Calculated properties

We ran r²SCAN+rVV10 on ZrTeSe<sub>4</sub> [P2/m] and found that its bulk modulus is 26.2 GPa.

When a neutral Ba monovacancy (V<sub>Ba</sub>) in Ba<sub>3</sub>Zn<sub>2</sub>As<sub>4</sub> [C2/m] (site 2a at 0 0 0, Ba-rich) is calculated with r²SCAN+rVV10, the unrelaxed defect formation energy is 4.12 eV and the change in total magnetic moment is 0.0 μ_B.

When Sc2TiPt3 [Immm] is calculated with r2SCAN, the Sc 3d projected DOS at the Fermi level (states/eV per Sc atom) is 0.49, the Ti 3d projected DOS at the Fermi level (states/eV per Ti atom) is 0.57 and the Pt 5d projected DOS at the Fermi level (states/eV per Pt atom) is 0.10.

We ran HSE06 on gallium orthoniobate (GaNbO<sub>4</sub>) [I4<sub>1</sub>md] and found that its calculated electronic band gap is 3.45 eV.

We ran r2SCAN on Cu<sub>2</sub>ZnSiTe<sub>2</sub>S<sub>2</sub> [Fmm2] and found that its average volume per atom is 22.0 Å^3/atom.

We ran r2SCAN on hexagonal lanthanum oxysulphide and found that its electric field gradient V<sub>zz</sub> at La is -0.081 ×10²¹ V/m², its quadrupole asymmetry parameter for lanthanum is 0.00, its La quadrupolar coupling magnitude is 0.405 MHz, its position of the highest-frequency peak in the lanthanum NQR spectrum is 0.087 MHz, its electric field gradient V<sub>zz</sub> at O is -1.05 ×10²¹ V/m² and its quadrupole asymmetry parameter for oxygen is 0.00.

We ran MACE-MPA-0 (machine-learned potential) on LaScOTe2 [P4/nmm] and found that its min. optical phonon freq. at Γ (imag. as negative) is 31.15 1/cm.

We ran r2SCAN on NaYMgWO6 [P21] (at 600 K) and found that its median mean free path of heat carriers is 21 nm, its median v<sub>g</sub> of heat-carrying phonons is 3.1 km s⁻¹ and its τ<sub>median</sub> of heat-conducting phonons is 5.6 ps.